Simulation summary

SrCa2O3 (P-3m1)
functional: r²SCAN
electronic part of the relative permittivity (εel): 3.54
vibrational part of the static dielectric constant: 11.7
optical index n: 1.88
linear birefringence: 0.001
reflectance R (hν < Eg): 0.093
electronic polarizability αe: 9.76 Å³ per formula unit

orthorhombic AgMgCa2 (#38)
functional: r²SCAN
formation energy: -0.1 eV atom⁻¹

hexagonal WSe2(0001)/cubic SrF2(110)
functional: r²SCAN+rVV10 with HSE06 band edges
valence band offset Ev(WSe2) − Ev(SrF2): 3.70 eV
conduction band offset Ec(WSe2) − Ec(SrF2): -3.96 eV

wakefieldite (VYO4)
functional: r²SCAN
clamped-ion permittivity ε∞ computed with the r2SCAN functional: 3.98

Chevrel-phase Mo3Te4
functional: r²SCAN, intrinsic part, bands filled at 300 K
r2SCAN spin Hall conductivity with spin polarization parallel to the spin current: 109 ħ/e S/cm
spin-Hall conductivity (SHC) at the r²SCAN level: -215 ħ/e S/cm

tetragonal AlPtO4 (#109), temperature: 300 K
functional: r²SCAN
50% quantile of the κL-weighted phonon frequency distribution for a 100 nm grain size: 120 cm^-1
90% quantile of the κL-weighted phonon frequency distribution for a 100 nm grain size: 260 cm^-1

hexagonal CdK6O4 (#186), (11-20) slab, terminated by K (out of KO), with O (out of KO) and K beneath
functional: r²SCAN
unoccupied surface-state depth (Ec − Ess): 0.78 eV
isotropic surface stress f (tensile positive): 0.1 N/m

orthorhombic SnCaSr2H2 (#63)
functional: r²SCAN+rVV10
me*: 0.27 m_e